DFT results

Task: estimate the OFR2 result for Ti4Ru5Al (P4/mmm) (-2.4% uniaxial strain along [100]).
Answer: average DOS within approximately ±0.2 eV of the Fermi level 0.241 states/eV per atom

Q: What does r2SCAN with HSE06 band edges give for Mo_{i} in tetragonal MoSrO4 (remark: further charges may be stable)?
A: The E(4+/3+) - E_VBM is 1.16 eV, the E_CBM - E(4+/3+) is 4.08 eV, the E(3+/2+) - E_VBM is 2.15 eV, the E_CBM - E(3+/2+) is 3.09 eV, the E(2+/+) - E_VBM is 3.02 eV and the E_CBM - E(2+/+) is 2.23 eV.